DFT results

At the MACE-MPA-0 (machine-learned potential) level, Ba2AlTaO6 (space group P4/mmm) shows a conventional cell volume of 133.9 Å³ and a number of formula units Z of 1. According to DFT (r2SCAN), TiAuGa (space group F-43m, #216) has a volume of the conventional unit cell (12 atoms) of 221.4 Å³. According to r²SCAN+rVV10, P4N3Cl11 (space group R3) has a unit-cell volume (hexagonal axes) of 1379 Å³, a number of atoms in the cell of 54 and a volume per atom of 25.53 Å³. At the r²SCAN+rVV10 level, Hf4Co2SnSb (space group P-1, #2) shows a unit cell volume (Z = 2) of 305.9 Å³ and a volume per atom of 19.12 Å³. At the optB88-vdW level, MoTeSe (space group R3m, #160) shows a volume of the conventional unit cell (hexagonal axes, Z = 3) of 216.6 Å³. According to r²SCAN+SOC, NbAlC (space group P4/nmm, #129) has a volume of the unit cell of 78.34 Å³ and a number of atoms in the cell of 6. At the DFT (r2SCAN) level, MgMnAu5Zn3 (space group R3m) shows a unit-cell volume (hexagonal axes, 30 atoms) of 513.6 Å³. According to DFT (PBEsol), Ta4Mo3Pt (space group Pmmm) has a volume of the conventional unit cell of 130.5 Å³, a number of atoms in the cell of 8 and a volume per atom of 16.32 Å³. According to r²SCAN+U, Mo2P2O7 (space group C2/c, #15) has a cell volume V (44 atoms) of 616.4 Å³. According to MS1, HfZr2VS8 (space group C222, #21) has a cell volume (Z = 2) of 565.2 Å³. At the DFT (r2SCAN) level, SrCa (space group Fd-3m, #227) shows a cell volume V of 1588 Å³, a number of formula units Z of 16 and a volume per atom of 49.61 Å³. According to DFT (r2SCAN), TiSb2 (space group I4/mcm, #140) has a unit cell volume of 260.2 Å³ and a number of formula units Z of 4. According to DFT (PBEsol), SrHfO3 (space group R3m, #160) (remark: doubtful) has a unit cell volume (hexagonal axes) of 205.6 Å³, a number of atoms in the cell of 15 and a volume per atom of 13.70 Å³. According to DFT (PBEsol), NaCuZrS3 (space group Cmcm, #63) has a cell volume V of 455.0 Å³ and a number of atoms in the cell of 24. According to DFT (r2SCAN), NbMoAl6 (space group C2/m, #12) has a unit-cell volume (Z = 2) of 245.7 Å³. According to DFT (r2SCAN), La2CCl (space group R-3m) has a cell volume (hexagonal axes, 12 atoms) of 284.2 Å³ and a volume per atom of 23.68 Å³. At the hybrid DFT (HSE06) level, InAl(BO3)2 (space group R-3, #148) shows a unit cell volume (hexagonal axes) of 273.3 Å³, a number of formula units Z of 3 and a volume per atom of 9.110 Å³. At the DFT (PBEsol) level, HfPo (space group P63/mmc, #194) shows a unit cell volume (4 atoms) of 97.92 Å³. According to PET-MAD-S 1.6 (machine-learned potential), Bi2O2Se (space group I4/mmm, #139) has a unit cell volume of 185.7 Å³ and a number of formula units Z of 2. According to PET-OMAD-S (machine-learned potential), CaZnSi (space group Imma, #74) has a unit cell volume of 216.8 Å³ and a number of atoms in the cell of 12. According to SevenNet-0 (machine-learned potential), TlF (space group Pmmn) (remark: doubtful: it relaxed to a cell whose proportions differ from the given one's by over 8%) has a volume of the unit cell (Z = 2) of 99.84 Å³. According to MACE-MPA-0 (machine-learned potential), SrS2 (space group I4/mmm, #139) has a unit cell volume of 164.6 Å³, a number of atoms in the cell of 6 and a volume per atom of 27.43 Å³. At the PET-OMat-S (machine-learned potential) level, InGaSb2 (space group P3m1) shows a conventional cell volume of 133.5 Å³ and a number of formula units Z of 1. According to r²SCAN+rVV10, C6H6N4O (space group P21/c) has a cell volume V (68 atoms) of 678.6 Å³.